Calculated properties

Sn2InGe2Te (P-3m1) | r²SCAN+rVV10 | net moment: 0.00 μB per formula unit
Ag3Co2Ca (P6/mmm) | DFT (PBE) (remark: another spin order may be lower) | net magnetic moment per formula unit: 2.72 μB
AuCoCaSi2 (I-4m2) | DFT (PBEsol) (remark: another spin order may be lower) | net moment per formula unit: 1.06 μB
MgNdNi2P2 (P-3m1) | HSE12s (remark: another spin order may be lower) | total magnetic moment: 3.01 μB/formula unit
Cs4IrSO3 (Cm) | DFT (r2SCAN) (remark: another spin order may be lower) | total spin moment per formula unit: 1.00 μB
TiIn2MnO6 (P-6m2) | DFT (PBEsol) (remark: another spin order may be lower) | total spin moment: 3.59 μB/formula unit
Co2EuP2 (I4/mmm) | DFT (r2SCAN) (remark: the magnetic order is undecided) | total spin moment: 8.15 μB/formula unit
Fe2BaTe3 (Cmcm) | DFT (LDA) (remark: another spin order may be lower) | magnetic moment: 4.66 μB/formula unit
In2Sr2O5 (Pnma) | DFT (r2SCAN) | magnetic moment: 0.00 μB per formula unit
MnBa3S5 (P63/m) | r²SCAN+rVV10 | magnetic moment per formula unit: 0.00 μB
AuBa2As (P21/m) | DFT (r2SCAN) | magnetic moment: 0.00 μB/formula unit
Ti2MnSr3O9 (P4/mmm) | DFT (r2SCAN) | net moment: 0.00 μB/formula unit